DFT results

With hybrid DFT (HSE06), we obtain for Ac2TeSF2 (P-3m1) a calculated bandgap energy of 2.33 eV.
With DFT (r2SCAN), we obtain for Au7In2Ga2 (C2/m) an interband contribution to ε2 at 3 eV of 7.9 and an interband contribution to ε2 at 5 eV of 4.2.
Calculations on Ta2Si (I4/mcm) with DFT (r2SCAN) yield a bulk modulus of 229 GPa.
With PET-OMat-S (machine-learned potential), we obtain for LuIn2GaO6 (P-6m2) a cell volume per atom of 13.2 Å³/atom.
With hybrid DFT (HSE06), we obtain for CsNiInCl6 (P312) a calculated bandgap energy of 4.65 eV.
Calculations on LaNi2Cu (R3m) with DFT (r2SCAN) yield an unscreened Drude ħω_p of 4.12 eV, an unscreened plasma energy (minimum over polarisation directions) of 3.00 eV, a lowest plasmon frequency of 8.91 eV, a total solar absorptance of an opaque surface of 41 %, a daylight transmittance of a 10 nm film of 24 % and an energy width ΔE of the hyperbolic window of 0.00 eV.
Calculations on Sc3As (Pnma) with DFT (r2SCAN) yield an average partial charge on scandium by Bader partitioning of 0.76 e and an average partial charge on arsenic by Bader partitioning of -2.27 e.
Calculations on CsLaO2 (R-3m) with DFT (r2SCAN) yield a mh (∥ ab) of 1.6 m₀ and a c-axis hole effective mass of 1.9 m₀.
Calculations on rhombohedral LaCuO3 with linear response in r²SCAN yield a r2SCAN electron-phonon coupling strength of 0.40.
Calculations on AgNa2Cl3 (P-3m1) with DFT (r2SCAN) (remark: doubtful) yield a hole conductivity effective mass (directional harmonic mean) of 2.048 m₀.
Calculations on NiNbO3 (P-1) with r²SCAN+rVV10 yield an enthalpy of formation of -2.14 eV atom⁻¹.
With DFT (r2SCAN), we obtain for Zn2NCl (Pna21) a density ρ of 4.44 g/cc, a decomposition energy ΔEd (compound minus competing phases) of -109 meV/atom and a cohesive energy per atom of 2.90 eV atom⁻¹.
With DFT (r2SCAN), we obtain for LaZrTaN3 (P21/m) a reflectance (λ = 450 nm) of 35 %, a reflectance (λ = 550 nm) of 34 %, a reflectance (λ = 633 nm) of 34 % and a reflectance (λ = 650 nm) of 34 %.
With DFT (r2SCAN), we obtain for Mn3FeSi4 (R3) an average partial charge on manganese by Bader partitioning of 0.18 e, an average partial charge on iron by Bader partitioning of -0.18 e and an average partial charge on silicon by Bader partitioning of -0.09 e.
With hybrid DFT (HSE06), we obtain for the As–vacancy pair (E center) (V_{Si}–As_{Si}) in Si (remark: shallow levels aren't counted) a maximum stable defect charge q of 1 e and a lowest stable q of -1 e.
With r²SCAN+rVV10, we obtain for Rb2NaInAs2 (Ibam) a magnitude of CQ(Na) of 2.14 MHz, a highest nuclear quadrupole resonance frequency of sodium of 1.07 MHz, a principal EFG component Vzz at the In site of 1.08 ×10²¹ V/m², an asymmetry parameter η of the In EFG tensor of 0.63, a magnitude of CQ(In) of 20.1 MHz and a highest nuclear quadrupole resonance frequency of indium of 3.23 MHz.
Calculations on FrTl(SO4)2 (R-3) with DFT (r2SCAN) yield a mh (∥ ab) of 5.7 m₀ and a c-axis hole effective mass of 6.2 m₀.
Calculations on C4H8Cl2CoO2 (C2/c) with r²SCAN+rVV10 yield a conduction-band effective mass along c of 7.1 m₀.
With r²SCAN with HSE06 band edges, we obtain for a Pb3In gate on Al2O3 (remark: a learned potential made the glass; doubtful) a p-type SBH of 4.388 eV.
With r²SCAN with spin–orbit coupling, we obtain for electrons in NaSrP (P-62m) a Seebeck coefficient (1e+18 cm⁻³ doping, 300 K) of -398 μV/K, a Seebeck coefficient (1e+19 cm⁻³ doping, 300 K) of -210 μV/K, a Seebeck coefficient (1e+20 cm⁻³ doping, 300 K) of -72 μV/K and a Seebeck coefficient (1e+21 cm⁻³ doping, 300 K) of -28 μV/K.
Calculations on the neutral Y vacancy (V_{Y}) (site 2 of 2) in Y3Ni7Ge4 (C2/m) (28-atom supercell, elemental reference states) with r²SCAN-L (remark: doubtful: it includes the strain energy of another functional's geometry) yield a defect formation energy of 3.62 eV.
With hybrid DFT (HSE06), we obtain for MgHg2Cd2Te5 (I-4m2) a calculated Eg^dir of 1.05 eV, a calculated band gap with SOC of 0.76 eV and a calculated direct band gap with SOC of 0.76 eV.
Calculations on BaSn2O3 (C2) with DFT (r2SCAN) (remark: signs depend on the cell's orientation) yield a r52 of 0.73 pm/V and a r43 of 0.00 pm/V.
With DFT (r2SCAN), we obtain for BaRh4B (P6/mmm) an enthalpy of formation of -0.25 eV atom⁻¹.